Computed values

LDA run on ZrNbV₄ (F-43m), zirconium-site scandium (Sc(Zr)), 1 in 4 (remark: doubtful: it includes the strain energy of another functional's geometry) finished: ΔE_sub = 0.7 eV
optB88-vdW run on Hf₃Ta₂S₅Se₅ (P3m1), sulfur-site arsenic (AsS) (site 1 of 5), 1 in 15 (remark: doubtful: it includes the strain energy of another functional's geometry) finished: ΔE_sub = 1.7 eV
HSE run on ScInN₂ (Pmc2₁), scandium-site zirconium (ZrSc), 1 in 8 (remark: doubtful: it includes the strain energy of another functional's geometry) finished: ΔE_sub = 1.0 eV
SevenNet-0 (machine-learned potential) run on Nb₂Ru₂Au (P4/mbm), gold-site platinum (PtAu), 1 in 6 finished: ΔE_sub = -0.6 eV
r2SCAN+rVV10 run on Pt₅Au (P4/mmm), platinum-site gallium (GaPt) (site 3 of 3), 1 in 20 finished: ΔE_sub = -1.8 eV
r2SCAN+rVV10 run on LuHCl, hydrogen-site carbon (CH) in a sheet, 1 in 8 finished: ΔE_sub = 1.7 eV
r²SCAN run on Hf₃AlN (Cmcm), hafnium-site bismuth (BiHf) (15-fold site), 1 in 18 finished: ΔE_sub = 3.4 eV
MACE-MPA-0 (machine-learned potential) run on Ta₃Ru (P4/mmm), ruthenium-site gold (AuRu), 1 in 8 finished: ΔE_sub = 1.5 eV
SevenNet-0 (machine-learned potential) run on Rb₂NbF₆ (P-3m1), fluorine-site oxygen (OF), 1 in 18 finished: ΔE_sub = 0.1 eV
PET-OMat-S (machine-learned potential) run on B2 RuSi, silicon-site lithium (LiSi), 1 in 16 finished: ΔE_sub = -0.4 eV
HSE run on Al4As3Sb (Amm2), Sn substituting for Sb, 1 in 4 (remark: doubtful: it includes the strain energy of another functional's geometry) finished: ΔE_sub = 1.6 eV
SevenNet-l3i5 (machine-learned potential) run on Sr6NbO8 (I4/mmm), N substituting for O (6-fold site), 1 in 16 finished: ΔE_sub = 3.3 eV